A (011) slab of Sr2Bi2O7 (space group Imma) was studied in r²SCAN (remark: may be polar), where its γ_surf equals 1.13 J m⁻². monoclinic InTaO4 was studied in r²SCAN, where its εs equals 17.0. Within r²SCAN, Nb2ZnIn (space group I4/mmm) is found to have a minimum Nb–Nb interatomic distance of 2.83 Å and a Zn–In nearest-neighbor distance of 2.83 Å. LaAg6Ga2 (space group P4/mmm) was studied in r²SCAN, where its plasma energy equals 4.71 eV, its rms band velocity at the Fermi level equals 6.54 ×10⁵ m/s, its electrical resistivity times electron MFP equals 15.9 ×10⁻¹⁶ Ω m², its minimum plasma energy ħω_p equals 4.69 eV, its plasma frequency along the direction where it is highest equals 4.75 eV and its product of resistivity and electron mean free path along the most favourable axis equals 15.8 ×10⁻¹⁶ Ω m². Li12Mg5Al12 (space group I-43m) was studied in r²SCAN, for the best-conducting or the mean polarisation (remark: above a zero of ε1 at 1.16 eV that is too damped to count), where its energy of the first plasmon for the polarisation of highest conductivity or averaged over polarisations equals 12.61 eV. Within r²SCAN, Ni2N (space group P4/mmm) is found to have a σ_abs/V for a small spherical nanoparticle in water at λ = 400–700 nm of 19 μm²/μm³ and a σ_abs/V for a small spherical nanoparticle in water at λ = 700–1350 nm of 7.2 μm²/μm³. Within SevenNet-l3i5 (machine-learned potential), Ru8Ga (space group I4/mmm) (constrained to the Cu8Ga lattice) is found to have a lowest optical-branch frequency at the BZ center (negative for an imaginary mode) of 138.4 cm^-1. Within r²SCAN, MgNi7As2 (space group I4/mmm) is found to have a σ_abs/V for a small spherical nanoparticle in water at λ = 400–700 nm of 20 μm²/μm³ and a σ_abs/V for a small spherical nanoparticle in water at λ = 700–1350 nm of 4.4 μm²/μm³. B substituting for C in Rb2HgC4N4 (space group Fd-3m) (1 in 16) was studied in DFT-LDA, where its net spin magnetic moment per cell equals 1.002 μ_B and its max. atomic spin moment ms equals 0.271 μ_B. Within r²SCAN+rVV10, PdTeSe (space group P21/c) is found to have a lowest optical-branch frequency at the BZ center (negative for an imaginary mode) of 40.52 cm^-1. Within r²SCAN, LaAuZnGa2 (space group I-4m2) is found to have a reflectivity at 450 nm of 52 %, a reflectivity at 550 nm of 53 %, a reflectivity at 633 nm of 50 % and a reflectivity at 650 nm of 49 %. An Al monovacancy in Sr5CaAl2O8F2 (space group Fmm2) was studied in HSE (remark: further charges may be stable), where its trap level Et − Ev (−/3−) equals 2.15 eV and its trap depth Ec − Et (−/3−) equals 3.84 eV. Na2CaCeSe4 (space group P2/m) was studied in r²SCAN, where its r2SCAN band gap without spin-orbit coupling equals 0.98 eV. Cr2Pt9Ga (space group P4/mmm) was studied in r²SCAN, where its G equals 85.1 GPa, its tensile modulus equals 228 GPa, its transverse contraction ratio equals 0.34, its density equals 18 g/cm³, its hydrostatic bulk modulus equals 238 GPa and its elastic anisotropy (universal index) equals 0.15. La7Co2Zn2 (space group Cmmm) was studied in r²SCAN, where its density equals 6.37 g/cm³. Within vdW-DF-C09, AuIrSe2 (space group R-3m) is found to have a volume per atom of 22.3 A^3/atom.